Calculated properties

At the r²SCAN level, CaPd2Ga [R-3m] shows an abs(C<sub>Q</sub>) for Pd of 131 MHz, a maximum palladium nuclear quadrupole resonance (NQR) frequency of 39.3 MHz, a V<sub>zz</sub> at the Ga nucleus of 10.8 ×10²¹ V/m², a (V<sub>xx</sub> − V<sub>yy</sub>)/V<sub>zz</sub> at the Ga site of 0.00, an abs(C<sub>Q</sub>) for Ga of 44.8 MHz and a maximum gallium nuclear quadrupole resonance (NQR) frequency of 22.4 MHz. At the HISS+SOC level, C1 Si1 Sn1 [Cm] shows a cell volume per atom of 16.3 Å^3/atom. According to PBEsol, Mg32 Rh31 Si32 Y1 [Cm] has a mass per unit volume of 5.58 g/cc, an energy relative to competing phases of 28 meV atom⁻¹ and a DOS(E<sub>F</sub>) of 0.38 per eV per atom. At the r²SCAN level, the point defect V<sub>Th</sub><sup>0</sup> in Ba1 O8 P2 Th1 [C2/c] (48-atom cell) shows a total spin magnetic moment of the cell of 4 μB and a largest atomic spin magnetic moment of 0.511 μB. According to r2SCAN+rVV10, Ag1 Se4 Te2 [P-1] has a mean net atomic charge of Ag from Bader analysis of 0.37 e, a mean net atomic charge of Te from Bader analysis of 0.72 e and a mean net atomic charge of Se from Bader analysis of -0.45 e. According to r²SCAN, Co2 Ni3 Pt2 [C2/m] has a V<sub>zz</sub> at the Co nucleus of 3.12 ×10²¹ V/m², a (V<sub>xx</sub> − V<sub>yy</sub>)/V<sub>zz</sub> at the Co site of 0.77, an abs(C<sub>Q</sub>) for Co of 31.6 MHz and a maximum cobalt nuclear quadrupole resonance (NQR) frequency of 6.35 MHz. At the HSE06 level, the point defect As<sub>Al</sub> in lanthanum-aluminum-oxygen glass (20 at.% La, 20 at.% Al and 60 at.% O) (mean over sites) (remark: this method missed its lab check; a learned potential made the glass; only 3 of 6 sites gave a value) shows a vertical trap level above the valence band edge for q = 0 → +1 of -0.02 eV and an unrelaxed charge transition level, energy below E<sub>CBM</sub>, 0 → +1 in the 0 geometry of 5.31 eV. At the r2SCAN + spin-orbit coupling level, Co1 O8 P2 Sr1 [C2/m] shows a Co orbital magnetic moment (spin quantization axis along [1 0 −3]) of 0.037 μB and a Co orbital moment for magnetization along the b axis of 0.007 μB. At the r²SCAN level, ZrCoPt2 [P4/mmm] shows a theoretical band-gap energy (incl. SOC) of 0.00 eV. According to r²SCAN, Ag2 S3 Si1 [Cc] (remark: signs depend on the cell's orientation) has a piezoelectric strain coefficient d<sub>11</sub> of -10.1 pC/N, a piezoelectric strain coefficient d<sub>12</sub> of 5.3 pC/N, a piezoelectric strain coefficient d<sub>13</sub> of 3.5 pC/N, a piezoelectric strain coefficient d<sub>15</sub> of -2.3 pC/N, a piezoelectric strain coefficient d<sub>24</sub> of -11.2 pC/N and a piezoelectric strain coefficient d<sub>26</sub> of 29.8 pC/N. At the r²SCAN level, Ba3 Ga3 Zn8 [C2/m] shows an incompressibility of 46 GPa. According to PBEsol, As1 Ge2 P1 Ru4 Sr2 [Amm2] (-1% biaxial strain in the (100) plane) has a lowest optical phonon frequency at Γ (imaginary shown as negative) of 112.1 1/cm. According to HSE06+D3, C<sub>14</sub>H<sub>8</sub>S<sub>2</sub> [P2<sub>1</sub>/c] (at 4 GPa) has a lattice parameter a of 16.31 angstrom, a unit cell dimension b of 7.001 angstrom, a c-axis lattice parameter of 7.746 angstrom, a mass per unit volume of 1.810 g/cc, an average distance from each atom to its closest neighbor of 1.211 angstrom and a distance from sulfur to the closest atom in its first coordination shell of 1.705 angstrom. At the r2SCAN+U level, SrV4O9 [P4/n] (at 300 K) shows a median free path ℓ of the phonons that carry heat of 56 nm, a thermal-conductivity-weighted median phonon group velocity of 3.1 km s⁻¹ and a median heat-carrier lifetime of 15 ps. According to r2SCAN+U, Rb4BaPu3O12 [R-3] has an energy above hull (E<sub>hull</sub>) of 30 meV atom⁻¹ and a mass per unit volume of 6.76 g/cc. According to r2SCAN+D3(BJ), In1 S3 Sb1 [Cmc2<sub>1</sub>] (+2.4% uniaxial strain along [010], other dimensions held) has a lowest optical phonon frequency at Γ (imaginary shown as negative) of 28.72 1/cm.